Simulation summary

- Ba1 Sn1 Sr1(112) surface [Pnma, orthorhombic]: r²SCAN surface energy σ 0.59 J/m2
- Pd(001) on an orthorhombic perovskite-type LaScO$_{3}$(001) substrate: r2SCAN+rVV10 (remark: this method failed a lab check: a work of adhesion's change between two substrates) work of separation 1.61 J/m2, min(W$_{sep}$, 2γ_metal) 1.61 J/m2, contact angle θ 104 deg
- KFeS2 [C2/c], at 300 K: r²SCAN lattice thermal conductivity κ$_{L}$ in the a direction 1.0 W/mK, phonon thermal conductivity along b 0.56 W/mK, LTC along the c-axis 3.0 W/mK
- boron subphosphide [R-3m, rhombohedral]: r²SCAN r2SCAN-calculated ε$_{inf}$ 7.29
- SrHfO$_{3}$/Y$_{0.5}$Bi$_{0.5}$Sc$_{0.25}$In$_{0.75}$O$_{3}$ heterojunction grown on PbHf$_{0.75}$Ti$_{0.25}$O$_{3}$(001): a dielectric-dependent hybrid with spin–orbit coupling (remark: this method failed a lab check: barrier for electrons) E$_{c}$(Y$_{0.5}$Bi$_{0.5}$Sc$_{0.25}$In$_{0.75}$O$_{3}$) - E$_{c}$(SrHfO$_{3}$) -0.975 eV
- Ge4 Li4 Sm3 [Immm, orthorhombic]: r²SCAN CIE 1976 lightness 73, CIELAB a* 2, CIE 1976 b* coordinate 0.00, C*$_{ab}$ 2
- P-3m1 BaMg2Sb2(10-11) on P42/mnm ZnSb2O6(100): r2SCAN+rVV10 with HSE06 band edges E$_{v}$(BaMg$_{2}$Sb$_{2}$) - E$_{v}$(ZnSb$_{2}$O$_{6}$) 3.29 eV, E$_{c}$(BaMg$_{2}$Sb$_{2}$) - E$_{c}$(ZnSb$_{2}$O$_{6}$) 1.64 eV
- Au1 Ba1 La1 O4 [I4mm, tetragonal]: r²SCAN atomic volume 16.1 A^3/atom
- BOF [Cm]: r2SCAN+rVV10 V$_{zz}$(B) 2.63 ×10²¹ V/m², η$_{Q}$(B) 0.39, size of the B NMR quadrupolar coupling C$_{Q}$ 2.58 MHz, highest zero-field quadrupole resonance frequency of the B nuclei 1.32 MHz, V$_{zz}$(O) 9.21 ×10²¹ V/m², η$_{Q}$(O) 0.51
- Mo1 O2 Sn1 [P2/c, monoclinic], temp. 300 K: r2SCAN+U+rVV10 (remark: metallic, and in good metals electrons carry most of the heat; the lattice part leaves out scattering by electrons, so may be too high) grain-interior phonon thermal conductivity parallel to a at 100 nm grain size 3.4 W/mK, b-axis lattice thermal conductivity of a single 100 nm grain 6.2 W/mK, κ$_{L}$ along c in a single 100 nm grain 6.6 W/mK
- zinc fluorotitanate [R-3, rhombohedral], S substituting for F ($\mathrm{S_{F}}$), at the allowed chemical potentials that minimize its formation energy: r2SCAN with HSE06 band edges (remark: further charges may be stable) formation energy with the Fermi level at midgap 2.12 eV
- Cu2HgSnSe3S [Cm], Se on S's site, in the growth that favours it most: r2SCAN with HSE06 band edges (remark: Its formation energy is below zero at every Fermi level, so either the crystal takes up this defect in bulk, or a competing phase that would limit it isn't listed) charge-state 0 formation energy (E$_{F}$ at the VB maximum) -0.11 eV